formula & symmetry & case & method & remark & result \\
\hline
Mg3V4(PO4)6 & P-1 & - & r2SCAN+U & - & C44 82.1 GPa; C55 59.9 GPa; C66 58.8 GPa; C14 -4.3 GPa; C15 -15.9 GPa; C16 0.3 GPa \\
CrSBr(001)/AlInAs2(112) [zincblende (110)] interface & - & - & r2SCAN+rVV10 with HSE06 band edges & - & valence band offset ΔEv (positive if lower in AlInAs2) -1.27 eV; conduction band offset ΔEc (positive if lower in AlInAs2) -0.932 eV \\
Ca2Ni9O13 & C2/m & - & r2SCAN+U & - & E_f -1.44 eV atom⁻¹ \\
C2H9BKN & P21/c & - & r2SCAN+rVV10 & - & electron effective mass along a direction 8° from the reciprocal axis c* 0.60 m_0; electron effective mass me* along the b direction 0.71 m_0; electron effective mass at 8° from the a axis 1.8 m_0 \\
LaY2Pd4Ga2 & C2/m & - & r2SCAN & - & principal EFG component Vzz at the Ga site 7.59 ×10²¹ V/m²; η of the EFG at Ga 0.23; modulus of the gallium nuclear quadrupole coupling e²Qq/h 31.4 MHz; highest-frequency Ga NQR line 15.8 MHz \\
WMo3Se4S4 & P-6m2 & - & r2SCAN+rVV10 & - & Mo–S nearest-neighbor distance 2.42 Å; Mo–Se nearest-neighbor distance 2.51 Å; W–Se nearest-neighbor distance 2.52 Å \\
Ni2NbAl & P6_3/mmc & - & r2SCAN & - & R at λ = 450 nm 54 %; R at λ = 550 nm 60 %; R at λ = 633 nm 58 %; R at λ = 650 nm 57 % \\
ZrSi2-type HfSi2 & - & - & r2SCAN & - & resistivity × MFP, worst axis 40.2 ×10⁻¹⁶ Ω m² \\
HoPdZn & P-62m & - & r2SCAN & - & Ho RMS displacement per axis at 0 K 0.036 Å; Pd RMS displacement per axis at 0 K 0.041 Å; Zn RMS displacement per axis at 0 K 0.048 Å \\
BiNi2AlO6 & Pna21 & - & r2SCAN+U+rVV10 & - & maximum local magnetic moment 1.67 Bohr magnetons; volume magnetization μ0M 0.00 T; energy by which FM order is favored over the best competing order -30 meV per magnetic atom \\
CeMn2Ge4O12 & P4/nbm & - & HSE06 & - & calculated band gap Eg 1.75 eV \\
Bi2NiMnO6 & R3 & - & r2SCAN+U & - & mean Bader basin volume V_Bader of Bi 17.0 Å^3; mean Bader basin volume V_Bader of Ni 8.4 Å^3; mean Bader basin volume V_Bader of Mn 6.7 Å^3; mean Bader basin volume V_Bader of O 11.5 Å^3 \\
KIrZnH6 & P312 & - & r2SCAN & - & electron mass m* in the basal (ab) plane 0.80 m_0; electron effective mass along c 0.95 m_0 \\
Fe2PdS4 & P-4m2 & - & r2SCAN+rVV10 & - & maximum local magnetic moment 3.44 Bohr magnetons; volume magnetization μ0M 0.10 T; spin polarization ratio at the Fermi energy (absolute value) 8 %; energy by which FM order is favored over the best competing order -291 meV per magnetic atom \\
HfZr2In & P4/mmm & - & AM05 & - & volume 21.4 Å^3/atom \\
K6Ta4O13 & P4/mmm & - & HSE06 & - & E_f -2.51 eV atom⁻¹ \\
La3CoRu & P21/m & - & r2SCAN & - & mean Bader basin volume V_Bader of La 25.1 Å^3; mean Bader basin volume V_Bader of Co 20.2 Å^3; mean Bader basin volume V_Bader of Ru 31.5 Å^3 \\
Ca3MnO4 & C2/m & - & r2SCAN+U & - & VB1–VB2 splitting in the spin channel of the VBM 0.01 eV \\
RbSH & P21/m & electrons & HSE06+SOC & - & Seebeck coefficient S at T = 900 K and doping concentration 1e+18 cm⁻³ -518 uV/K; Seebeck coefficient S at T = 900 K and doping concentration 1e+19 cm⁻³ -322 uV/K; Seebeck coefficient S at T = 900 K and doping concentration 1e+20 cm⁻³ -146 uV/K \\
Fe3Se8 & R-3 & - & r2SCAN & - & mass per unit volume 5.76 g/cm3 \\
K2Mo2O7 & P-1 & - & r2SCAN & - & high-frequency dielectric constant 3.14; ionic dielectric constant ε_ion 7.29; refractive index (RI) 1.77; refractive index anisotropy (Δn) 0.219; reflectivity below the band gap 0.078; electronic polarisability 17.5 Å³ per formula unit \\
α-AuTi3 & - & - & HISS & - & DOS within ~0.2 eV of EF 0.984 states/eV per atom; average vF 2.643 10⁵ m/s \\
HfCr2TiN2 & Pm & under +2.25% shear between [100] and [010] & PBEsol & - & net magnetic moment μ 0.16 μB per atom \\
Ag3Zr on amorphous Al2O3 & - & - & r2SCAN & a learned potential made the glass; this method failed a lab check: effective work function on HfO₂ & WF_eff 3.865 eV \\
BiZn2ScO6 & R3 & - & r2SCAN & - & n (E ⊥ c) 2.259; refractive index for light polarized along the c axis 2.217 \\
La2ScAg & P4mm & (110) surface, 15.1 Å film & r2SCAN+SOC & - & work function Φ 2.95 eV \\
La4N2Se3 & C2/c & - & r2SCAN+rVV10 and r2SCAN & - & conduction-band Fröhlich electron–phonon coupling constant 1.90; electron polaron stabilization energy 75 meV; polaron-renormalized electron effective mass 1.5 m_0; average LO phonon energy 38 meV \\
Cd3SeS2 & Cc & - & r2SCAN & - & lattice thermal conductivity along the most conductive direction at room temperature (BTE, r2SCAN) 7.66 W/(m·K) \\
MgScB4 & Pmmm & 1/1 superlattice & r2SCAN & - & volume 9.8 Å^3/atom \\
ZrTi3As2P2 & P3m1 & - & r2SCAN & - & zirconium 4d occupation number per atom 3.2; centroid of the occupied Zr 4d PDOS (EF = 0) -3.08 eV; titanium 3d occupation number per atom 3.0; centroid of the occupied Ti 3d PDOS (EF = 0) -2.54 eV; arsenic 4s occupation number per atom 1.6; centroid of the occupied As 4s PDOS (EF = 0) -11.27 eV \\
Be2SnPbP4 & I-4 & - & r2SCAN & - & directionally averaged hole effective mass (harmonic mean) 0.205 m_0 \\
LaAu2Zn2 & I4/mmm & +1% uniaxial deformation along [001] & r2SCAN & - & a-axis length 4.162 Å; unit cell dimension c 12.05 Å; mass per unit volume 10.56 g/cm3; mean nearest-neighbor separation 2.755 Å; shortest La–neighbor distance in the first coordination shell 3.263 Å; longest La bond length in the first coordination shell 3.263 Å \\